1. CuAgZnGa intermetallic (F-43m, #216): DFT (r2SCAN) real part of the relative permittivity at 633 nm -14, ε2 at 633 nm 27
2. GeMg3O (Pm-3m, #221): MACE-MPA-0 (machine-learned potential) lowest zone-center optical phonon frequency (negative if imaginary) 128.6 cm⁻¹
3. Ta6Mn23 intermetallic (Fm-3m, #225): DFT (r2SCAN) magnetic moment per atom 0.86 μB per atom
4. NdSmO2Se (P3m1): DFT (r2SCAN) volume per atom 19.1 Å³/atom
5. alpha-quartz germania, (V(Ge) + V(O)) complex: hybrid DFT (HSE06) (remark: the host may rearrange around v_Ge–v_O(0); v_Ge–v_O(0) may not be converged; v_Ge–v_O can rearrange into a lower defect) transition level ε(1+/0) measured from the VBM 2.06 eV, transition level ε(1+/0) measured down from the CBM 3.40 eV, transition level ε(0/2-) measured from the VBM 3.87 eV, transition level ε(0/2-) measured down from the CBM 1.60 eV
6. Lu5Rh3 intermetallic (P63/mcm, #193): DFT (r2SCAN) m(Rh) 0.03 μ_B
7. CsSe2SiTeTl (C2/m, #12): r2SCAN+rVV10 average Cs Bader charge 0.80 e, average Tl Bader charge 0.55 e, average Si Bader charge 1.68 e, average Te Bader charge -0.68 e, average Se Bader charge -1.17 e
8. Sr2FeOsO6 (Fm-3m): hybrid DFT (HSE06) highest Fe on-site moment magnitude within atom-centered spheres 4.01 μ_B, highest Os on-site moment magnitude within atom-centered spheres 1.34 μ_B, highest O on-site moment magnitude within atom-centered spheres 0.19 μ_B
9. VPd6Cu intermetallic (P4/mmm, #123): DFT (r2SCAN) shear modulus G 64.9 GPa, E-modulus 174 GPa, Poisson ratio 0.34, density ρ 10.9 g/cm³, incompressibility K 182 GPa, universal anisotropy factor AU 1.3
10. MgGeS3 (C2221), no spin: r2SCAN+rVV10 volume per atom 23.6 Å³/atom
11. LaB12 (lanthanum dodecaboride) (Fm-3m, #225): DFT (r2SCAN) volume per atom 11.0 Å³/atom
12. LuNiAl intermetallic (P-62m, #189): DFT (r2SCAN) ħω_p,a 3.7 eV, ωp (E ∥ c) 5.7 eV
13. hafnium nickel nitride Hf4NiN2 (Cmcm, #63): DFT (r2SCAN) average imaginary part of the interband relative permittivity (800–2500 nm) 29
14. Al3B2 (R-3m): DFT (r2SCAN) density ρ 2.89 g/cm³, energy above the convex hull of competing phases 57 meV atom⁻¹, cohesive energy per atom 4.61 eV atom⁻¹, density of states at the Fermi level 0.26 per eV per atom
15. strontium vanadium oxide SrVO3 (P63/mmc, #194), double counting: following, bands: pbesol, kelvin: 600: PBEsol+DMFT at 600 K relative DMFT spectral weight of the magnetic ions at the poorer gap edge (taken as 0 for no gap or a gap set by a wide band) 0.00 %
16. yttrium tin nitride Y2SnN (R-3m, #166): DFT-PBEsol lowest zone-center optical phonon frequency (negative if imaginary) 86.01 cm⁻¹, phonon contribution to the basal-plane electrical resistivity at room temperature 16.72 μΩ-cm, c-axis electron-phonon resistivity at room temperature 64.42 μΩ-cm, electron-phonon mass enhancement parameter λ 0.257, electronic mean free path ℓ at room temperature 10.22 nm
17. Ba2UO3N (Immm): DFT (r2SCAN) E_above_hull 0.0 meV atom⁻¹, cohesive energy per atom 6.11 eV atom⁻¹, density ρ 7.36 g/cm³, formation energy per atom including spin-orbit coupling -2.868 eV atom⁻¹
18. B-tantala (C2/c, #15), Y(Ta) defect: hybrid DFT (HSE06) (remark: further charges may be stable) spectral width of the emission at room temperature (e⁻ capture, initial q = -1) 0.79 eV
19. cesium sodium cerium selenide CsNaCeSe3 (P21/m, #11): hybrid DFT (HSE06) theoretical Eg 1.87 eV
20. zirconium nickel arsenide Zr2NiAs2 (P63/mmc, #194): DFT (r2SCAN) optical reflectivity R at 450 nm 46 %, optical reflectivity R at 550 nm 53 %, optical reflectivity R at 633 nm 57 %, optical reflectivity R at 650 nm 56 %
21. Hf2TiRh3 (Immm): DFT (r2SCAN) (remark: metallic, and in good metals electrons carry most of the heat) Pugh ratio (K/G) 2.81, compressional wave velocity 4.90 km s⁻¹, shear-wave speed cs 2.40 km s⁻¹, mean sound velocity vm 2.70 km s⁻¹, Debye temperature (ΘD) 315 K, minimum lattice contribution to the thermal conductivity 0.83 W m-1 K-1
22. Ga4HgP4Se (R3m, #160), P(Se) defect: r2SCAN with HSE06 band edges transition level ε(1+/1-) measured from the VBM 0.19 eV, transition level ε(1+/1-) measured down from the CBM 1.45 eV
23. As3F4PSr4 (Cm, #8): DFT-PBEsol (remark: doubtful: it relaxed to a cell whose proportions differ from the given one's by over 8%) density of electronic states g(E) within roughly 0.4 eV on either side of the Fermi level 0.160 states/eV per atom, excess enthalpy over a mechanical mixture of Cmcm SrAsF and Cmcm SrPF 4.309 meV atom⁻¹
24. vanadium nickel arsenide VNi12As3 (P4/mmm, #123): DFT (r2SCAN) volume per atom 11.2 Å³/atom
25. VO2 (vanadium dioxide) (P4/nmm, #129), (001)-oriented surface: DFT (r2SCAN) surface ionisation energy 7.00 eV
26. CsTl2SbO4 (Pmn21): r2SCAN+rVV10 Sb 5s electron count per atom (filled states) 0.7, occupied Sb 5s band center relative to the valence band maximum -7.91 eV, Sb 5p electron count per atom (filled states) 1.2, occupied Sb 5p band center relative to the valence band maximum -4.47 eV, O 2p electron count per atom (filled states) 5.0, occupied O 2p band center relative to the valence band maximum -2.91 eV
27. Fe3Al2 intermetallic (Fdd2, #43): DFT (r2SCAN) nearest-neighbour Fe–Al distance 2.49 angstrom, shortest Fe–Fe distance 2.50 angstrom
28. BeCN2 (I-42d, #122), Fe(Be) defect: r2SCAN with HSE06 band edges zero-phonon line for hole capture in charge state -1 4.01 eV, structural relaxation energy after a defect of charge -1 captures a hole 1.32 eV, average phonon energy for hole capture in charge state -1 81 meV, S (Huang–Rhys, lower bound) for h⁺ capture at q = -1 16.3, classical activation barrier to radiationless hole capture at a centre of charge -1 1.36 eV, peak emission energy Eem for hole capture at charge -1 (if radiative) 2.69 eV
29. hafnium tin selenide Hf2SnSe6 (P-3m1, #164): HSE06+D3(BJ) formation energy from the elements -1.17 eV atom⁻¹
30. Cu4ZrS4 (I-42m), +1.6% biaxial strain in the (110) plane: DFT-PBEsol theoretical minimum direct band gap 1.528 eV
31. BaSrRuO4 (I4mm), 99Ru Mössbauer spectrum: DFT (r2SCAN) Ru isomer shift relative to Ru metal -0.32 mm/s, electric quadrupole interaction parameter eQV_zz for ruthenium -0.32 mm/s, electric field gradient Vzz at Ru -4.18 ×10²¹ V/m², EFG asymmetry parameter η at the Ru site 0.00
32. silver mercury gallium sulfide AgHg2GaS4 (I-42m, #121): DFT (r2SCAN) Ag root mean square displacement (1D RMSD) at 0 K 0.057 angstrom, Hg root mean square displacement (1D RMSD) at 0 K 0.049 angstrom, Ga root mean square displacement (1D RMSD) at 0 K 0.045 angstrom, S root mean square displacement (1D RMSD) at 0 K 0.054 angstrom